## Na2BiSnBr8 (P2/m)
r2SCAN+rVV10 results
size of the spin moment per tin atom with spin-orbit interaction included: 0.20 μB

## Na4Np3TiS8 (R-3m)
DFT (r2SCAN) results
size of the spin moment per neptunium atom with spin-orbit interaction included: 3.41 μB
size of the spin moment per titanium atom with spin-orbit interaction included: 1.08 μB
total spin mag. moment incl. SO coupling: 12.62 μB per formula unit

## PbRuF7 (P-1)
r2SCAN+rVV10 results
size of the spin moment per ruthenium atom with spin-orbit interaction included: 1.59 μB

## K2PbCu(NO2)6 (Fmmm)
DFT (r2SCAN) results
size of the spin moment per copper atom with spin-orbit interaction included: 0.54 μB
total spin mag. moment incl. SO coupling: 1.00 μB per formula unit

## Ni12Pt3Cu (P4/mmm)
DFT (r2SCAN) results
size of the spin moment per platinum atom with spin-orbit interaction included: 0.38 μB
total spin mag. moment incl. SO coupling: 10.67 μB per formula unit

## NiMnSbO6 (P-31c)
r2SCAN+U results
size of the spin moment per nickel atom with spin-orbit interaction included: 1.79 μB
size of the spin moment per manganese atom with spin-orbit interaction included: 2.55 μB
size of the spin moment per oxygen atom with spin-orbit interaction included: 0.18 μB

## Li2Ag3OsO6 (C2/m)
DFT (r2SCAN) results
size of the spin moment per osmium atom with spin-orbit interaction included: 0.31 μB

## HfNbMn4 (P-3m1)
DFT (r2SCAN) results
size of the spin moment per hafnium atom with spin-orbit interaction included: 0.17 μB

## Ce2WC2 (P42/mnm)
DFT (r2SCAN) results
size of the spin moment per cerium atom with spin-orbit interaction included: 0.43 μB

## HfFeNiAl (F-43m)
DFT (r2SCAN) results
size of the spin moment per iron atom with spin-orbit interaction included: 1.57 μB
size of the spin moment per nickel atom with spin-orbit interaction included: 0.24 μB

## PuHfBr6 (C2/m)
r2SCAN+rVV10 results
size of the spin moment per plutonium atom with spin-orbit interaction included: 4.97 μB
size of the spin moment per hafnium atom with spin-orbit interaction included: 0.27 μB

## NiCu6Au12 (R-3)
DFT (r2SCAN) results
size of the spin moment per nickel atom with spin-orbit interaction included: 0.46 μB